Computed values

RhSb2 [P21/c] by r2SCAN shifted to the HSE06 gap => RI at 589 nm (vibration direction 47° from a) 4.72, refractive index nb at 589 nm 5.26, n (λ = 589 nm, E at 21° to c) 5.40
NpHBr5 [C2/c] by r2SCAN+rVV10 shifted to the HSE06 gap => index of refraction for 589 nm light polarized perpendicular to the bc-plane 1.92, refractive index nb at 589 nm 2.04, refractive index nc at 589 nm 2.18
1:2 ordered perovskite Ba3CaTa2O9 by r2SCAN shifted to the HSE06 gap => refractive index for 589 nm light polarised normal to the c axis 2.06, refractive index nc at 589 nm 2.04
Ba2CuUS5 [Cmc21] by r2SCAN+rVV10 shifted to the HSE06 gap => refractive index for 589 nm light polarised parallel to the a-axis 2.83, refractive index nb at 589 nm 2.81, refractive index nc at 589 nm 2.50
Ba2V3O8(OH) [P21/m] by r2SCAN+U shifted to the HSE06 gap => refractive index nb at 589 nm 1.98, index of refraction at 589 nm approximately perpendicular to the bc-plane 1.98, n (λ = 589 nm, E at 8° to c) 2.07
LiNbO3-type PbNiO3 by r2SCAN+U shifted to the HSE06 gap => refractive index for 589 nm light polarised normal to the c axis 2.89, refractive index nc at 589 nm 2.65
BaCu2GeSeS3 [P1] by r2SCAN shifted to the HSE06 gap => index of refraction at 589 nm approximately perpendicular to the bc-plane 2.54, refractive index approximately perpendicular to (001) at a wavelength of 589 nm 2.57, refractive index nb at 589 nm 2.71
Na2AgPdO4 [P2/m] by r2SCAN shifted to the HSE06 gap => RI at 589 nm (vibration direction 21° from a) 2.27, n (λ = 589 nm, E at 49° to c) 4.03, refractive index nb at 589 nm 6.00
TlPuHF6 [P1] by r2SCAN shifted to the HSE06 gap => real part of the refractive index at 589 nm with the electric field 35° off the b axis 1.59, RI at 589 nm (vibration direction 31° from a) 1.64, n (λ = 589 nm, E at 30° to c) 1.69
Tl3Nd2DyTe6 [C2/m] by r2SCAN+rVV10 shifted to the HSE06 gap => refractive index nb at 589 nm 3.57, RI at 589 nm (vibration direction 6° from a) 3.57, refractive index approximately perpendicular to (001) at a wavelength of 589 nm 3.59
RbTi2Br6 [C2/m] by r2SCAN+U+rVV10 shifted to the HSE06 gap => refractive index nb at 589 nm 1.51, refractive index approximately perpendicular to (001) at a wavelength of 589 nm 1.88, RI at 589 nm (vibration direction 8° from a) 1.92
triclinic FeVO4 [P-1] by r2SCAN+U shifted to the HSE06 gap => n (λ = 589 nm, E at 27° to c) 2.21, RI at 589 nm (vibration direction 54° from a) 2.27, real part of the refractive index at 589 nm with the electric field 20° off the b axis 2.30
TlBaScF6 [P312] by r2SCAN shifted to the HSE06 gap => refractive index for 589 nm light polarised normal to the c axis 1.60, refractive index nc at 589 nm 1.58
Ca2NAt [R-3m] by r2SCAN shifted to the HSE06 gap => refractive index for 589 nm light polarised normal to the c axis 2.54, refractive index nc at 589 nm 2.60
K3Mn(AsO4)2 [C2/m] by r2SCAN+U shifted to the HSE06 gap => RI at 589 nm (vibration direction 25° from a) 1.73, n (λ = 589 nm, E at 27° to c) 1.83, refractive index nb at 589 nm 1.83
BaAg4Se3 [Cmcm] by r2SCAN shifted to the HSE06 gap => refractive index for 589 nm light polarised parallel to the a-axis 3.27, refractive index nb at 589 nm 3.39, refractive index nc at 589 nm 3.19